Computed values

a-O0.6667Zr0.3333, oxygen interstitial / HSE06 (remark: this method missed its lab check; a learned potential made the glass) / σ[ε_vert(+1→0) − E_VBM] over sites 0.30 eV / σ[ε_vert(-1→-2) − E_VBM] over sites 0.30 eV / σ[ε_vert(-2→-1) − E_VBM] over sites 0.13 eV
Ag3Ga3Sn (P63/mmc) / r2SCAN / imaginary part of the interband dielectric function at 0.5 eV 156 / imaginary part of the interband dielectric function at 0.75 eV 82 / imaginary part of the interband dielectric function at 1 eV 63 / imaginary part of the interband dielectric function at 1.25 eV 50 / imaginary part of the interband dielectric function at 1.5 eV 35 / imaginary part of the interband dielectric function at 2 eV 19